{"formula": "ZrRhNiZn", "sg": "F-43m", "xc": "r2SCAN-L", "unit-cell volume [Å³]": 239.6, "number of formula units Z": 4}
{"formula": "ordered Ga0.25Al0.75Sb0.5As0.5", "sg": "Pmm2", "xc": "WC", "cell volume [Å³]": 206.8, "number of atoms in the cell": 8, "volume per atom [Å³]": 25.85}
{"formula": "BeInAl2AsSe4", "sg": "P1", "xc": "r²SCAN", "cell volume (18 atoms) [Å³]": 432.9}
{"formula": "CaHF", "sg": "F-43m", "xc": "DFT-LDA", "unit-cell volume [Å³]": 149.1, "number of formula units Z": 4}
{"formula": "ScPd2Ga", "sg": "Fm-3m", "xc": "DFT-LDA", "unit-cell volume (16 atoms) [Å³]": 242.1, "volume per atom [Å³]": 15.13}
{"formula": "ZrAl3C3", "sg": "P63/mmc", "xc": "r²SCAN", "conventional cell volume [Å³]": 163.1, "number of formula units Z": 2}
{"formula": "monoclinic VBiO4", "sg": "C2/c", "xc": "r²SCAN", "conventional cell volume (Z = 4) [Å³]": 304.8}
{"formula": "KGaB2O5", "sg": "C2", "xc": "HSE", "cell volume [Å³]": 258.7, "number of atoms in the cell": 18, "volume per atom [Å³]": 14.37}
{"formula": "Cu2AgSn", "sg": "Pmmn", "xc": "r²SCAN", "conventional cell volume [Å³]": 125.3, "number of atoms in the cell": 8}
{"formula": "SiGe2P3", "sg": "P-1", "xc": "HSE06+D3(BJ)", "unit cell volume [Å³]": 241.7, "number of atoms in the cell": 12}
{"formula": "Ag2Al", "sg": "P-62m", "xc": "PET-OMAD-S (machine-learned potential)", "volume of the unit cell [Å³]": 144.6, "number of formula units Z": 3}
{"formula": "4H-SiC", "sg": "P6_3mc", "xc": "revTPSS", "cell volume [Å³]": 82.68, "number of formula units Z": 4}